DFT results

| Formula | Symmetry | Case | Functional | Remark | Result |
|---|---|---|---|---|---|
| ordered W0.75Mo0.25S2 | P-6m2, hexagonal | S vacancy, 2h site at (1/3, 2/3, 0.44) | r²SCAN+rVV10 with HSE06 band edges | - | transition level above valence band (0/-1) 0.89 eV; transition level below conduction band (0/-1) 0.42 eV |
| m-hafnia | - | Ta dopant on a Hf site neighboring a Si dopant on a Hf site | HSE06 hybrid DFT | some electrons of Si_Hf–Ta_Hf(-3) may be the host's own; some electrons of Si_Hf(-2) may be the host's own | binding energy (positive if they attract) (Fermi level at the conduction band's bottom) -0.18 eV |
| SnGaLiF6 | P312, trigonal | - | r2SCAN meta-GGA | - | energy above hull 23 meV/atom; cohesive energy 4.23 eV/atom; density 4.35 g/cm³; formation energy with spin-orbit coupling -2.782 eV/atom |
| AlZn2Au4Sc | R-3m, rhombohedral | - | r2SCAN meta-GGA | - | states at Fermi level with spin-orbit coupling 0.34 per eV per atom |
| HfMnZn17 | R3m | - | r2SCAN meta-GGA | - | plasma frequency 3.79 eV; rms Fermi velocity 6.06 ×10⁵ m/s; resistivity times mean free path 22.3 ×10⁻¹⁶ Ω m²; lowest plasma frequency 3.62 eV; highest plasma frequency 4.11 eV; resistivity times mean free path along best axis 20.0 ×10⁻¹⁶ Ω m² |
| AlCuNb | Amm2, orthorhombic | - | r2SCAN meta-GGA | - | absorption of a small sphere in water (400 to 700 nm) 16 μm²/μm³; absorption of a small sphere in water (700 to 1350 nm) 3.7 μm²/μm³ |
| hafnium orthosilicate | I4_1/amd, tetragonal | Si vacancy neighboring an O vacancy | r2SCAN meta-GGA | the host may rearrange around v_O–v_Si(-4); v_O–v_Si(-4) may not be converged; v_O–v_Si can rearrange into a lower defect | transition level above valence band (-3/-4) 6.04 eV |
| Hf5TiN6 | C2/m | - | r2SCAN meta-GGA | - | elastic constant (C11) 487 GPa; elastic constant (C12) 156 GPa; elastic constant (C13) 193 GPa; elastic constant (C22) 488 GPa; elastic constant (C23) 186 GPa; elastic constant (C33) 456 GPa |